Simulation summary

[r2SCAN+rVV10] YbI2 (P-3m1): energy above hull = 0.0 meV/atom, cohesive energy = 3.46 eV/atom, density = 6.05 g/cm³, formation energy with spin-orbit coupling = -1.687 eV/atom; vs expt.: density 5.8 g/cm³ (hexagonal)
[r2SCAN+U] triclinic Y₂CuGe₄O₁₂ (P1̄, No. 2): energy above hull = 19 meV/atom, density = 4.78 g/cm³
[r2SCAN+rVV10] Fr2LiYBr6 (Fm-3m): energy above hull = 0.0 meV/atom, density = 5.06 g/cm³, formation energy with spin-orbit coupling = -2.074 eV/atom
[r2SCAN+rVV10] orthorhombic RbCuUSe₃ (Cmcm, No. 63): energy above hull = 0.0 meV/atom, cohesive energy = 4.50 eV/atom, density = 6.33 g/cm³, formation energy with spin-orbit coupling = -1.320 eV/atom